Calculated properties

Ba4BiAs3O10 in P1, #1 was studied in r2SCAN, where its volume per atom equals 17.8 Å³/atom.
GdCu4Ag intermetallic in F-43m, #216 was studied in r2SCAN, where its volume per atom equals 15.0 Å³/atom.
Ca2Rh4Sb3As in P-4m2, #115 was studied in r2SCAN, where its volume per atom equals 20.5 Å³/atom.
Within r²SCAN+U+rVV10, Cu2MnCl5 (copper manganese chloride) in Cm, #8 is found to have a volume per atom of 22.9 Å³/atom.
Within r2SCAN, Rh9IrZn2 intermetallic in P4/mmm, #123 is found to have a volume per atom of 13.7 Å³/atom.
Within PET-OMAD-S (machine-learned potential), Tl2CuAuI6 (thallium copper gold iodide) in I4/mmm, #139 is found to have a volume per atom of 35.1 Å³/atom.
Within r2SCAN, PrSbO4 in P21/c, #14 is found to have a volume per atom of 13.5 Å³/atom.
Within PBEsol, TiCu3 in P4/mmm is found to have a volume per atom of 12.5 Å³/atom.
Within r2SCAN, Sc7S8 in Fm-3m is found to have a volume per atom of 18.7 Å³/atom.
Li3Ga intermetallic in Fm-3m, #225 (at 3 GPa) was studied in HSE06, where its volume per atom equals 14.6 Å³/atom.
Within r²SCAN+D4, Ge5S6 in R-3m is found to have a volume per atom of 20.6 Å³/atom.
V4GaSi in P4/mmm was studied in r2SCAN, where its volume per atom equals 13.3 Å³/atom.
Within r2SCAN, Ca8AgAu2 intermetallic in Cm, #8 is found to have a volume per atom of 32.7 Å³/atom.
Within r2SCAN, TiZnMg2 intermetallic in P4/mmm, #123 is found to have a volume per atom of 17.8 Å³/atom.
SrMgPd2Hg intermetallic in I-4m2, #119 was studied in r²SCAN+SOC, where its volume per atom equals 22.2 Å³/atom.
Within r2SCAN, Y5ScRu6 in Immm is found to have a volume per atom of 18.9 Å³/atom.
Within PBEsol, Bi2YInO6 (bismuth yttrium indium oxide) in Pc, #7 (+1.2% biaxial strain in the (001) plane) is found to have a volume per atom of 14.6 Å³/atom.
Mg3Pt2Zn intermetallic in Pnma, #62 was studied in r2SCAN, where its volume per atom equals 16.8 Å³/atom.
CrPTeS3 in C2/m, #12 was studied in r²SCAN+rVV10, where its volume per atom equals 23.3 Å³/atom.
NbMoC (niobium molybdenum carbide) in Fdd2, #43 was studied in r2SCAN, where its volume per atom equals 13.1 Å³/atom.
CdZn4S5 (cadmium zinc sulfide) in I-4, #82 was studied in r2SCAN, where its volume per atom equals 20.6 Å³/atom.
Pd4GeSi in Pnma, #62 was studied in r2SCAN, where its volume per atom equals 14.6 Å³/atom.
Within HSE06, CuAgB2Se4 in I-4, #82 (+0.5% biaxial strain in the (001) plane) is found to have a volume per atom of 18.1 Å³/atom.
RuPdSi2 in Pmma was studied in PBEsol, where its volume per atom equals 13.1 Å³/atom.
C20H24N2O6 in P-1, #2 was studied in r²SCAN+rVV10, where its volume per atom equals 8.5 Å³/atom.
Sn2Si3Ge3 in Cm, #8 was studied in PBEsol, where its volume per atom equals 24.3 Å³/atom.
YAlO2S in P4mm, #99 was studied in HSE06, where its volume per atom equals 14.5 Å³/atom.
ScNb3C2P2 in P3m1, #156 (+1% uniaxial strain along [1-100]) was studied in r2SCAN, where its volume per atom equals 14.0 Å³/atom.
ZnGa2SnN4 (zinc gallium tin nitride) in Pm, #6 was studied in PET-OMAD-S (machine-learned potential), where its volume per atom equals 12.4 Å³/atom.
Sn15ReTe16 in R3m was studied in r²SCAN+rVV10, where its volume per atom equals 31.0 Å³/atom.
NaGeN in P63mc, #186 was studied in r²SCAN+rVV10, where its volume per atom equals 14.0 Å³/atom.
Within r2SCAN, Hf6CoPt2 in Amm2 is found to have a volume per atom of 19.1 Å³/atom.